Calculated properties

| compound | space group | method | remark | result |
|---|---|---|---|---|
| Cs$_{6}$PdPt$_{2}$ | Cmcm | PBE | - | unit cell volume 1495 Å³; number of formula units Z 4 |
| AsGaSeSi | P3m1 | r2SCAN+D3(BJ) | - | unit cell volume (4 atoms) 94.70 Å³ |
| TlSe-type thallium indium disulfide | - | r2SCAN+rVV10 | - | unit cell volume (Z = 4) 404.6 Å³; volume per atom 25.29 Å³ |
| In2Ga2AlN5 | I-4m2 | PET-OMat-S (machine-learned potential) | - | unit cell volume 262.2 Å³; number of atoms in the cell 20 |
| MnNi$_{5}$ | Cmmm | r2SCAN | - | unit cell volume (Z = 2) 131.5 Å³ |
| BaGa$_{10}$Sr | P6/mmm | PET-OMAD-S (machine-learned potential) | - | unit cell volume 255.4 Å³; number of atoms in the cell 12; volume per atom 21.28 Å³ |
| half-Heusler PtSbSc | F-43m | PBEsol | - | unit cell volume 251.5 Å³; number of formula units Z 4 |
| sodium diselenide (NaSe) | Cmce | r2SCAN | doubtful: it relaxed to a cell whose proportions differ from the given one's by over 8% | unit cell volume (16 atoms) 395.3 Å³ |
| Sc2PN | R-3m | PBEsol | - | unit cell volume (hexagonal axes) 171.1 Å³; number of atoms in the cell 12 |
| CsLuO$_{8}$S$_{2}$ | C2/m | MACE-MPA-0+D3(BJ) (machine-learned potential) | - | unit cell volume 434.4 Å³; number of atoms in the cell 24 |
| Ga2PN | P-4m2 | PBE+D3(BJ) | - | unit cell volume (8 atoms) 124.6 Å³; volume per atom 15.57 Å³ |
| Al$_{6}$C$_{3}$N$_{2}$ | C2/m | r2SCAN | - | unit cell volume 980.3 Å³; number of atoms in the cell 88 |